Computed values

With DFT (PBE), we obtain for hexagonal CoFe [P6̄m2, hexagonal] (remark: doubtful) a unit-cell volume (Z = 1) of 20.50 Å³.
Calculations on ScTaMoO7 [P31c] with DFT (r2SCAN) yield a unit-cell volume of 414.8 Å³ and a number of formula units Z of 2.
Calculations on cubic CrFeSi₂ [Fm3̄m, cubic] with OFR2 yield a cell volume V of 174.6 Å³, a number of formula units Z of 4 and a volume per atom of 10.91 Å³.
With DFT (r2SCAN), we obtain for monoclinic CaMg₂Ga₂ [C2/m, monoclinic] a unit cell volume of 234.2 Å³, a number of atoms in the cell of 10 and a volume per atom of 23.42 Å³.
Calculations on bct elemental tin [I4/mmm, tetragonal] with PET-MAD-S 1.6 (machine-learned potential) yield a unit cell volume of 53.98 Å³ and a number of atoms in the cell of 2.
Calculations on Nb5Si3 [I4/mcm] with MACE-MPA-0 (a learned potential that was trained on PBE), at its own relaxed structure and not DFT's yield a unit-cell volume (Z = 4) of 516.2 Å³.
With DFT (LDA), we obtain for hexagonal MoSeTe [P6₃mc, hexagonal] a cell volume V (6 atoms) of 131.4 Å³.
With DFT (r2SCAN), we obtain for tetragonal AgCuIn₂S₄ [I4̄2m, tetragonal] a conventional cell volume (16 atoms) of 364.6 Å³.
Calculations on benitoite-type barium zirconium trisilicate with DFT (r2SCAN) yield a volume of the conventional unit cell (Z = 2) of 401.0 Å³.
Calculations on cubic GeV₄S₈ with DFT (r2SCAN) yield a unit-cell volume (Z = 4) of 939.6 Å³.
Calculations on hexagonal YNiP [P6₃/mmc, hexagonal] with DFT (r2SCAN) yield a cell volume of 202.2 Å³, a number of atoms in the cell of 12 and a volume per atom of 16.85 Å³.
With r²SCAN+D3(BJ), we obtain for monoclinic C₂H₆Hg [P2₁/c, monoclinic] a cell volume (Z = 2) of 191.3 Å³ and a volume per atom of 10.63 Å³.